DFT results

compound  space group  theory  result
Ge$_{7}$Si$_{9}$  P3m1  GFN1-xTB (tight binding)  unit-cell volume 368.5 Å³; number of formula units Z 1
ScLuO$_{3}$  P3m1  GGA-PBE  unit cell volume 60.94 Å³; number of atoms in the cell 5
KBrCl$_{2}$  R$\bar{3}$m  DFT-LDA  unit cell volume (hexagonal axes, 12 atoms) 434.4 Å³
ZrSe$_{2}$  R$\bar{3}$m  rVV10  volume of the conventional unit cell (hexagonal axes, Z = 9) 710.0 Å³
T-La$_{2}$CuO$_{4}$  I4/mmm  r2SCAN+U  cell volume (14 atoms) 189.1 Å³; volume per atom 13.51 Å³
Pb$_{4}$Ru$_{4}$O$_{13}$  Pmma  r2SCAN meta-GGA  unit cell volume 546.8 Å³; number of atoms in the cell 42
K2SeBr6  Fm-3m  r2SCAN meta-GGA  unit cell volume 1155 Å³; number of atoms in the cell 36
Cs$_{16}$W$_{7}$O$_{29}$  P1  r2SCAN meta-GGA  unit-cell volume 1312 Å³; number of formula units Z 1
InAl$_{3}$N$_{4}$  I$\bar{4}$2m  r2SCAN meta-GGA  cell volume 184.2 Å³; number of formula units Z 2
HfSnS$_{4}$  P2/m  PBE+D3(BJ)  unit cell volume (Z = 1) 133.4 Å³
Rh2Al2Sn  P-3m1  PET-OMat-S (machine-learned potential)  volume of the unit cell (Z = 1) 85.89 Å³; volume per atom 17.18 Å³
SrCaTe$_{2}$O$_{6}$  P$\bar{1}$  r2SCAN meta-GGA  volume of the conventional unit cell 325.6 Å³; number of atoms in the cell 20
SnHf$_{4}$O$_{9}$  C2  r2SCAN+rVV10  conventional cell volume (28 atoms) 440.5 Å³
alpha-MoGe$_{2}$  -  r2SCAN meta-GGA  cell volume V 188.4 Å³; number of formula units Z 4
Pd3PtSe4S4  P-1  GGA-PBEsol  volume of the unit cell (Z = 1) 247.7 Å³
Tl2Ag2SeTe  P-6m2  HSE06 hybrid DFT  unit cell volume 173.9 Å³; number of atoms in the cell 6
beta-O  -  MACE-MPA-0+D3(BJ) (machine-learned potential)  conventional cell volume (hexagonal axes) 120.9 Å³; number of atoms in the cell 6; volume per atom 20.15 Å³
zinc-blende CdSe  F$\bar{4}$3m  GGA-PBEsol  cell volume (8 atoms) 225.9 Å³
In4P3N  R3m  GGA-PBEsol  volume of the conventional unit cell (hexagonal axes) 546.9 Å³; number of atoms in the cell 24
CdZnS$_{2}$  F$\bar{4}$3m  GGA-PBE  unit-cell volume 1469 Å³; number of atoms in the cell 64
ReOs2S4Cl3  No. 8  GGA-PBE  cell volume 1294 Å³; number of formula units Z 4
Sc2TeSe  P-6m2  optB86b-vdW  cell volume 90.72 Å³; number of atoms in the cell 4
MgZrIrIn  F$\bar{4}$3m  r2SCAN+rVV10  volume of the unit cell (16 atoms) 284.4 Å³
Al$_{5}$NPAs$_{3}$  Cm  PET-OMat-S (machine-learned potential)  conventional cell volume 393.6 Å³; number of formula units Z 2; volume per atom 19.68 Å³